Compound & Symmetry & Theory & Remark & Result \\
\hline
barium nitride hydride (Ba$_2$NH) & P-3m1 & DFT (PBEsol) & - & conventional cell volume 88.40 Å³; number of formula units Z 1 \\
cubic lanthanum oxide & - & DFT (PBE) & - & cell volume 1483 Å³; number of formula units Z 16 \\
HgGa$_4$Sb$_4$Te & R3m & HSEsol & - & conventional cell volume (hexagonal axes, Z = 3) 873.9 Å³; volume per atom 29.13 Å³ \\
MgHf$_2$Os & Fm-3m & DFT (r2SCAN) & - & unit cell volume 295.5 Å³; number of atoms in the cell 16; volume per atom 18.47 Å³ \\
CaAgSn & P-6m2 & DFT (PBEsol) & - & unit cell volume (9 atoms) 212.3 Å³ \\
Ti$_4$TaIn & C2/m & DFT (r2SCAN) & - & cell volume (12 atoms) 215.2 Å³ \\
WGeSi & Cmmm & DFT (PBEsol) & - & cell volume V 172.5 Å³; number of formula units Z 4 \\
Cu3Ga3S3Te2Se & P31m & rVV10 & - & volume of the conventional unit cell (12 atoms) 278.5 Å³ \\
CaCu$_2$C$_2$ & Fddd & MACE-MPA-0 (machine-learned potential) & - & conventional cell volume 499.6 Å³; number of formula units Z 8; volume per atom 12.49 Å³ \\
TaSb2 & C2/m & optB86b-vdW & - & cell volume V (12 atoms) 271.4 Å³ \\
Zr$_2$RhNiCu$_2$Al$_2$ & P-4m2 & DFT (PBEsol) & - & unit cell volume 117.8 Å³; number of formula units Z 1; volume per atom 14.72 Å³ \\
ZrSn$_3$S$_7$Se & Pm & r2SCAN+D3(BJ) & - & conventional cell volume (12 atoms) 281.4 Å³ \\
Mg & Im-3m & DFT (PBE) & - & unit-cell volume (2 atoms) 45.57 Å³ \\
BaTaO$_3$ & Pm-3m & DFT (PBE) & - & unit cell volume 70.20 Å³; number of formula units Z 1 \\
Hg$_2$Pb$_2$AsP$_2$Sb & C2 & DFT (PBEsol) & doubtful: two programs disagree under PBEsol & volume of the unit cell 470.1 Å³; number of formula units Z 2 \\
Ni$_4$VW$_3$O$_{16}$ & C2 & DFT (r2SCAN) & - & conventional cell volume (Z = 2) 493.4 Å³ \\
RbMgBO$_3$ & P2$_1$3 & DFT (r2SCAN) & - & volume of the unit cell 332.6 Å³; number of formula units Z 4; volume per atom 13.86 Å³ \\
MnNi$_4$ & Immm & MEAM (force field) & - & volume of the unit cell (Z = 2) 112.3 Å³ \\
Rb4MgBr6 & R-3c & r2SCAN+rVV10 & - & unit cell volume (hexagonal axes, 66 atoms) 2305 Å³; volume per atom 34.92 Å³ \\
Li$_2$BaO$_2$ & C2/c & DFT (r2SCAN) & - & unit-cell volume 277.6 Å³; number of atoms in the cell 20 \\
CaZnGeSe$_3$ & P-6 & PET-OMat-S (machine-learned potential) & - & unit-cell volume 152.9 Å³; number of atoms in the cell 6 \\
MgAg$_4$Sb$_2$ & R-3m & DFT (r2SCAN) & - & conventional cell volume (hexagonal axes) 441.2 Å³; number of atoms in the cell 21 \\
MoIr$_2$Co & Ama2 & DFT (PBEsol) & - & conventional cell volume 213.3 Å³; number of atoms in the cell 16; volume per atom 13.33 Å³ \\
hcp nickel & P6$_3$/mmc & EAM (force field) & - & volume of the unit cell (2 atoms) 21.98 Å³ \\
lithium metaborate (LiBO$_2$) & Pna2$_1$ & PBE0 & - & unit cell volume (16 atoms) 114.2 Å³; volume per atom 7.140 Å³ \\
GaAl$_2$Sb$_3$ & Cc & r2SCAN+rVV10 & - & volume of the conventional unit cell 694.6 Å³; number of formula units Z 4 \\
LiCdGaF$_6$ & P-31c & DFT (r2SCAN) & - & cell volume 211.9 Å³; number of formula units Z 2 \\
Hg$_3$CrO$_2$F$_6$ & R-3m & r2SCAN+U+rVV10 & - & cell volume V (hexagonal axes) 497.9 Å³; number of formula units Z 3 \\
Li$_2$SrO$_2$ & P-3m1 & DFT (LDA) & - & cell volume (Z = 1) 57.61 Å³; volume per atom 11.52 Å³ \\
TaW$_4$Mo & Cmm2 & DFT (PBEsol) & - & volume of the conventional unit cell 190.8 Å³; number of formula units Z 2 \\
alpha-Zr & P63/mmc & DFT (PBE) & - & unit-cell volume (2 atoms) 47.42 Å³; volume per atom 23.71 Å³ \\
ZnHgSSe & P3m1 & Stillinger-Weber (force field) & - & cell volume V (4 atoms) 96.04 Å³ \\